Calculated properties

[MACE-MPA-0+D3(BJ) (machine-learned potential)] ordered In₀.₅Ga₂.₅BSb₄ (R3m), under uniaxial strain of -1% in the [11-20] direction (remark: without LO-TO splitting): maximum zone-center phonon frequency (no LO-TO splitting) = 487 1/cm
[r²SCAN with spin–orbit coupling] ordered Ga₀.₈Al₀.₂Sb (R3m) (remark: The undoped crystal's own electrons and holes change the coefficient by 10 μV/K or more up to 10¹⁸ per cm³ at 600 K and up to 10¹⁹ at 900 K, and the second set's often at heavier doping and lower temperature too. Those values, of which some even have their sign reversed, hang on the gap, and on giving electrons and holes the same relaxation time. r2SCAN usually makes a gap too narrow. HSE06 gives these bands a gap of 0.76 eV): Seebeck tensor component Saa at 300 K without doping = -512 uV/K, Seebeck tensor component Saa at 600 K without doping = -292 uV/K, Seebeck tensor component Saa at 900 K without doping = -231 uV/K, c-axis Seebeck coefficient αc (undoped, T = 300 K) = -477 uV/K, c-axis Seebeck coefficient αc (undoped, T = 600 K) = -199 uV/K, c-axis Seebeck coefficient αc (undoped, T = 900 K) = -158 uV/K
[HSE06] Mn₃FeNb₈O₂₄ (P2): calculated minimum direct energy gap = 2.56 eV
[r2SCAN] YCu₂ (P6/mmm): compression modulus = 88 GPa
[PBEsol] Cs₂NiF₆ (Fm-3m): static k value = 5.2
[r2SCAN] TaCoRuAl (F-43m): compression modulus = 228 GPa
[r2SCAN] Ta₄Ir₅Ga (Pmmm): 4p orbital population per Ga atom (occupied states) = 2.3, occupied Ga 4p band centre relative to EF = -4.63 eV
[r2SCAN] Zr₂Cu (I4/mmm) (remark: metallic, and in good metals electrons carry most of the heat): κel at 300 K from the Wiedemann–Franz relation = 21 W/m·K, bulk modulus divided by modulus of rigidity = 2.37, longitudinal sound velocity = 5.03 km s⁻¹, transverse elastic wave velocity vt = 2.61 km s⁻¹, average acoustic velocity = 2.93 km s⁻¹, Debye temperature TD = 325 K, minimum phonon thermal conductivity = 0.79 W/m·K